Computed values

CoMn₂TiO₆ (space group R3, #146), at 600 K / r²SCAN+U / median mean free path of heat-carrying phonons 17 nm / median group velocity of heat-carrying phonons 3.7 km s⁻¹ / thermal-conductivity-weighted median phonon lifetime 3.7 ps
Zn₃MnSe₄ (space group I-42m, #121), at 600 K / r2SCAN / median mean free path of heat-carrying phonons 76 nm / median group velocity of heat-carrying phonons 2.3 km s⁻¹ / thermal-conductivity-weighted median phonon lifetime 30 ps
SnGe₂O₄ (space group P4₂/mbc, #135), at 300 K / r2SCAN / median mean free path of heat-carrying phonons 110 nm / median group velocity of heat-carrying phonons 2.7 km s⁻¹ / thermal-conductivity-weighted median phonon lifetime 33 ps
RuSiP₃O₁₁ (space group R-3c, #167), at 300 K / r2SCAN / median mean free path of heat-carrying phonons 45 nm / median group velocity of heat-carrying phonons 3.4 km s⁻¹ / thermal-conductivity-weighted median phonon lifetime 15 ps
ZnP3 (space group Pmmn), at 600 K / r2SCAN / median mean free path of heat-carrying phonons 39 nm / median group velocity of heat-carrying phonons 3.4 km s⁻¹ / thermal-conductivity-weighted median phonon lifetime 11 ps
Y₂ZnS₄ (space group Pnma, #62), at 600 K / r2SCAN / median mean free path of heat-carrying phonons 44 nm / median group velocity of heat-carrying phonons 2.5 km s⁻¹ / thermal-conductivity-weighted median phonon lifetime 13 ps
BaLa₂S₄ (space group I-42d, #122), at 600 K / r²SCAN+rVV10 / median mean free path of heat-carrying phonons 14 nm / median group velocity of heat-carrying phonons 2.3 km s⁻¹ / thermal-conductivity-weighted median phonon lifetime 5.2 ps
ordered Ba₀.₇₅Sr₀.₂₅S (space group Cmmm, #65), at 600 K / r²SCAN+rVV10 / median mean free path of heat-carrying phonons 46 nm / median group velocity of heat-carrying phonons 2.1 km s⁻¹ / thermal-conductivity-weighted median phonon lifetime 16 ps
K₄Cu₂SbAs (space group Amm2, #38), at 300 K / r²SCAN+rVV10 / median mean free path of heat-carrying phonons 14 nm / median group velocity of heat-carrying phonons 2.1 km s⁻¹ / thermal-conductivity-weighted median phonon lifetime 6.1 ps
calcium zirconate (space group R3c, #161), at 600 K / r2SCAN / median mean free path of heat-carrying phonons 20 nm / median group velocity of heat-carrying phonons 3.7 km s⁻¹ / thermal-conductivity-weighted median phonon lifetime 4.7 ps
Bi₂W₂O₉ (space group Pbcn, #60), at 300 K / r2SCAN / median mean free path of heat-carrying phonons 3.8 nm / median group velocity of heat-carrying phonons 1.9 km s⁻¹ / thermal-conductivity-weighted median phonon lifetime 2.4 ps
AgAlGeSe₄ (space group I-4, #82), at 600 K / r²SCAN+rVV10 / median mean free path of heat-carrying phonons 31 nm / median group velocity of heat-carrying phonons 1.8 km s⁻¹ / thermal-conductivity-weighted median phonon lifetime 15 ps
tungsten digermanide (space group I4/mmm, #139), at 600 K / r2SCAN / median mean free path of heat-carrying phonons 13 nm / median group velocity of heat-carrying phonons 2.3 km s⁻¹ / thermal-conductivity-weighted median phonon lifetime 5.4 ps
Ca₃As₄ (space group Fdd2, #43), at 300 K / r²SCAN+rVV10 / median mean free path of heat-carrying phonons 37 nm / median group velocity of heat-carrying phonons 2.4 km s⁻¹ / thermal-conductivity-weighted median phonon lifetime 14 ps
Zr₃Ni₄Bi₄ (space group I-42m, #121), at 300 K / r2SCAN / median mean free path of heat-carrying phonons 99 nm / median group velocity of heat-carrying phonons 2.2 km s⁻¹ / thermal-conductivity-weighted median phonon lifetime 43 ps
BiMgIrO₆ (space group P-31c, #163), at 600 K / r2SCAN / median mean free path of heat-carrying phonons 13 nm / median group velocity of heat-carrying phonons 2.3 km s⁻¹ / thermal-conductivity-weighted median phonon lifetime 4.7 ps
Mg₃MnS₄ (space group P2/c, #13), at 600 K / r2SCAN / median mean free path of heat-carrying phonons 20 nm / median group velocity of heat-carrying phonons 4.0 km s⁻¹ / thermal-conductivity-weighted median phonon lifetime 3.8 ps
lithium cadmium borate (space group P-1, #2), at 300 K / r2SCAN / median mean free path of heat-carrying phonons 84 nm / median group velocity of heat-carrying phonons 2.8 km s⁻¹ / thermal-conductivity-weighted median phonon lifetime 27 ps
Ba₃Nb₂O₂(PO₄)₄ (space group P-1, #2), at 300 K / r2SCAN / median mean free path of heat-carrying phonons 2.3 nm / median group velocity of heat-carrying phonons 2.0 km s⁻¹ / thermal-conductivity-weighted median phonon lifetime 1.4 ps
CuGeSiP₃ (space group Cm, #8), at 300 K / r2SCAN / median mean free path of heat-carrying phonons 360 nm / median group velocity of heat-carrying phonons 3.5 km s⁻¹ / thermal-conductivity-weighted median phonon lifetime 89 ps
silver metagermanate (space group P2₁2₁2₁, #19), at 300 K / r2SCAN / median mean free path of heat-carrying phonons 11 nm / median group velocity of heat-carrying phonons 1.5 km s⁻¹ / thermal-conductivity-weighted median phonon lifetime 6.5 ps
calcite-type aluminum orthoborate (space group R-3c, #167), at 600 K / r2SCAN / median mean free path of heat-carrying phonons 13 nm / median group velocity of heat-carrying phonons 5.7 km s⁻¹ / thermal-conductivity-weighted median phonon lifetime 2.3 ps
Mn₅Ge₂ (space group Ibam, #72), at 600 K / r2SCAN / median mean free path of heat-carrying phonons 4.8 nm / median group velocity of heat-carrying phonons 2.3 km s⁻¹ / thermal-conductivity-weighted median phonon lifetime 1.9 ps
AgInGeSe4 (space group I-4), at 600 K / r²SCAN+rVV10 / median mean free path of heat-carrying phonons 23 nm / median group velocity of heat-carrying phonons 1.5 km s⁻¹ / thermal-conductivity-weighted median phonon lifetime 13 ps